r²SCAN run on Ta₄GeB [P4/nbm, tetragonal], (001) facet (remark: on (001), with the saddle 0.67 eV below the gas) finished: barrier to splitting gaseous H2O in r2SCAN = 0.00 eV